DFT results

Formula & Space group & Functional & Cell volume [Å³] & Number of atoms in the cell \\
\hline
lead carbodiimide & No. 62 & r²SCAN+rVV10 & 248.3 & 16 \\